Simulation summary

[DFT (r2SCAN)] LaxSc1−xVO4 (x = 0.375) [I41/amd], random solid solution: average nearest-neighbor distance d(La–O) = 2.47 angstrom, average nearest-neighbor distance d(Sc–O) = 2.29 angstrom
[DFT (r2SCAN)] PbMgB2O6 [R-3]: bulk modulus B = 137 GPa
[r2SCAN+U+rVV10] V3MnCl8 [P-3m1], (01-18) facet: surface energy = 0.4 J m⁻²
[DFT (r2SCAN)] Cd2SrP2 [P-3m1]: average on-site harmonic force constant for strontium = 69 N/m, average on-site harmonic force constant for cadmium = 74 N/m, average on-site harmonic force constant for phosphorus = 110 N/m